Computed values

Zn4Te3Se (space group P-43m) by PBEsol -> isotropically averaged linear thermal expansion coefficient (TEC) at 300 K 8.214 ppm/K, Grüneisen coefficient at a temperature of 300 K 0.878, isobaric heat capacity at 300 K 192.96 J/(mol K), absolute entropy at 298.15 K 318.96 J/(mol K), birefringence Δn (n_e − n_o) 0.000
B20 PtAl (space group P213) by PBEsol -> lowest ω_opt(Γ) (< 0 if imaginary) 98.68 1/cm, isotropically averaged linear thermal expansion coefficient (TEC) at 300 K 9.252 ppm/K, Grüneisen coefficient at a temperature of 300 K 2.155, isobaric heat capacity at 300 K 46.42 J/(mol K), absolute entropy at 298.15 K 61.90 J/(mol K)